Computed values

PbVS3 (Cmc21); PBEsol+DMFT; maximum long-time d-shell magnetic moment in the paramagnetic phase 0.924 Bohr magnetons; highest instantaneous on-site magnetic moment of the d electrons 1.844 Bohr magnetons
MoIn (P21/m); PBEsol+DMFT; maximum long-time d-shell magnetic moment in the paramagnetic phase 0.126 Bohr magnetons; highest instantaneous on-site magnetic moment of the d electrons 1.784 Bohr magnetons; quasiparticle mass renormalization 1.128